Computed values

According to r2SCAN+rVV10, CsMnP$_2$Se$_7$ (space group C2) has an E$_{hull}$ of 32 meV/atom, a cohesive energy per atom of 3.26 eV/atom, a DOS(E$_F$) of 0.19 per eV per atom, a γ$_{bare}$ of 4.8 mJ/(mol K²) and a mass density of 4.24 g/cc.